CsRbCd2As2 [P4mm] was studied in r²SCAN, where its volume of the unit cell (6 atoms) equals 185.9 Å³. Within SCAN, InGaAsSb [Pmm2] is found to have a cell volume V of 114.0 Å³ and a number of atoms in the cell of 4. Within r²SCAN, BaZnPuO5 [C2/c] is found to have a cell volume of 516.8 Å³ and a number of formula units Z of 4. Cs2InBiI6 [R3] was studied in SevenNet-0 (machine-learned potential) (remark: doubtful: it relaxed to a cell whose proportions differ from the given one's by over 8%), where its cell volume (hexagonal axes, 30 atoms) equals 1547 Å³. Pb3S2Se [P-3m1] was studied in GGA-PBEsol, where its unit cell volume (12 atoms) equals 318.9 Å³. Within GGA-PBEsol, LiZn5O3F5 [R3m] is found to have a conventional cell volume (hexagonal axes) of 476.8 Å³ and a number of atoms in the cell of 42. IrSeI [P42/mmc] was studied in r2SCAN+D4, where its volume of the conventional unit cell equals 311.0 Å³ and its number of formula units Z equals 4. β-dichromium nitride was studied in PET-OMat-S (machine-learned potential), where its volume of the conventional unit cell (9 atoms) equals 86.50 Å³ and its volume per atom equals 9.612 Å³. Heusler Cu2HfAl [Fm-3m] was studied in r²SCAN, where its unit cell volume equals 233.8 Å³ and its number of formula units Z equals 4. Within GGA-PBEsol, TiVSi [P4/nmm] is found to have a unit cell volume of 85.03 Å³ and a number of formula units Z of 2. Sn3Ge [P-4] was studied in r²SCAN, where its unit-cell volume equals 396.0 Å³ and its number of formula units Z equals 3. CaHF [F-43m] was studied in r²SCAN, where its cell volume V (12 atoms) equals 159.4 Å³.